DFT results

## Co2ZnGe2 in P-3m1, #164
HSEsol results
unit cell volume: 63.72 Å³
number of formula units Z: 1
volume per atom: 12.74 Å³

## CaCu3O(PO4)3 in P21/m, #11
r2SCAN results
unit cell volume (40 atoms): 456.4 Å³

## Li2Ta3N4 in P63/mmc
r2SCAN results
unit cell volume (18 atoms): 176.9 Å³

## SbTe3 in R3m
PBEsol results
unit cell volume (hexagonal axes): 359.4 Å³
number of formula units Z: 3

## Pd5Ag3 in Fmmm, #69
PBEsol results
unit cell volume: 488.0 Å³
number of formula units Z: 4

## Sc2Hf14Ga5C10Br in P63/mmc
r2SCAN results
unit cell volume (Z = 2): 983.0 Å³
volume per atom: 15.36 Å³

## RuCo in P2/m
AM05 results
remark: doubtful
unit cell volume (Z = 3): 70.28 Å³

## CuGeBiTe in R3m, #160
r2SCAN+D3(BJ)-ATM results
unit cell volume (hexagonal axes): 338.2 Å³
number of formula units Z: 3

## Ba8Pd15B in R3m, #160
r2SCAN results
unit cell volume (hexagonal axes): 1591 Å³
number of formula units Z: 3
volume per atom: 22.10 Å³

## La6PAs5 in C2/m, #12
SevenNet-l3i5 (machine-learned potential) results
unit cell volume (Z = 2): 703.8 Å³

## Hf6C2O in P-31m
r2SCAN results
unit cell volume (Z = 1): 142.4 Å³

## CsSc(CO3)2 in R-3m, #166
r2SCAN results
unit cell volume (hexagonal axes): 437.1 Å³
number of formula units Z: 3

## CrPt5 in P4/mmm, #123
PBEsol results
unit cell volume: 86.22 Å³
number of formula units Z: 1

## Ga2AlN3 in Cm
r2SCAN+D3(BJ) results
unit cell volume (24 atoms): 262.9 Å³

## DyMnSi in P4/nmm, #129
r2SCAN results
unit cell volume (6 atoms): 114.7 Å³

## ZnN in F-43m
LDA results
unit cell volume: 87.78 Å³
number of formula units Z: 4

## Cd4Mg3HgS4Se4 in P3m1, #156
PBEsol results
unit cell volume: 411.8 Å³
number of formula units Z: 1

## Na2Ta4O11 in R-3c
r2SCAN+D4 results
unit cell volume (hexagonal axes, 102 atoms): 1220 Å³

## Li3P in Pm-3n, #223
PET-OMAD-S+D3(BJ) (machine-learned potential) results
unit cell volume (Z = 2): 96.40 Å³
volume per atom: 12.05 Å³

## MgAl2O4 in I-42m
r2SCAN results
unit cell volume: 166.9 Å³
number of formula units Z: 2

## TiMo5Al2C4 in P3m1
PET-OMAD-S (machine-learned potential) results
unit cell volume: 145.6 Å³
number of atoms in the cell: 12
volume per atom: 12.14 Å³

## rutile MgF2
vdW-DF-C09 results
unit cell volume: 66.49 Å³
number of formula units Z: 2
volume per atom: 11.08 Å³

## CdPb2O2Cl2 in C2/m, #12
rev-vdW-DF2 results
unit cell volume: 306.0 Å³
number of formula units Z: 2
volume per atom: 21.86 Å³

## Ni4Al2Si5Ge in P1, #1
SevenNet-l3i5 (machine-learned potential) results
unit cell volume (12 atoms): 161.7 Å³